Computed values

At the r²SCAN level, Li2MgPb3 (P-3m1, no. 164) shows a unit cell volume of 142.0 Å³ and a number of formula units Z of 1.
According to GAM, Cd2HgZn2Te5 (R3m, no. 160) has a unit cell volume (hexagonal axes) of 1077 Å³ and a number of formula units Z of 3.
According to optB88-vdW, InAl3STe5 (Cm, no. 8) has a unit cell volume of 622.4 Å³ and a number of formula units Z of 2.
According to HSE, ZrCuSiAs-type LaZnAsO (P4/nmm, no. 129) has a unit cell volume (8 atoms) of 153.0 Å³.
According to r²SCAN, Cs2CaH4 (I4/mmm, no. 139) has a unit cell volume (Z = 2) of 327.2 Å³.
According to GGA-PBEsol, B2 HfRu (Pm-3m, no. 221) has a unit cell volume (2 atoms) of 33.11 Å³.
At the SevenNet-0 (machine-learned potential) level, OsMn2Al3 (P4/mmm) shows a unit cell volume (Z = 1) of 80.96 Å³.
According to GGA-PBEsol, Nb2CrMn3Ir6 (C2/m, no. 12) (remark: doubtful) has a unit cell volume of 329.1 Å³ and a number of atoms in the cell of 24.
According to RPBE, RbPb2Cl5 (P21/c) has a unit cell volume (32 atoms) of 1248 Å³.
According to GGA-PBEsol, NbGeC2 (P3m1) has a unit cell volume of 207.4 Å³, a number of atoms in the cell of 16 and a volume per atom of 12.96 Å³.
At the r2SCAN+U+rVV10 level, TlNiCl3 (Pm-3m, no. 221) shows a unit cell volume of 111.0 Å³, a number of formula units Z of 1 and a volume per atom of 22.20 Å³.
According to r²SCAN, Rh3Cu3Ni2 (Amm2, no. 38) (remark: doubtful) has a unit cell volume (16 atoms) of 197.6 Å³.
According to revTPSS, hashemite (barium chromate) has a unit cell volume of 370.3 Å³, a number of atoms in the cell of 24 and a volume per atom of 15.43 Å³.
At the r²SCAN level, vanadium dioxide (VO2) (Fd-3m, no. 227) shows a unit cell volume (Z = 16) of 539.8 Å³.
According to PET-MAD-S 1.6 (machine-learned potential), In2Al3P5 (I-4m2, no. 119) has a unit cell volume (20 atoms) of 449.8 Å³.
At the r2SCAN+rVV10 level, Ba2BiBr (R-3m, no. 166) shows a unit cell volume (hexagonal axes) of 507.7 Å³, a number of formula units Z of 3 and a volume per atom of 42.31 Å³.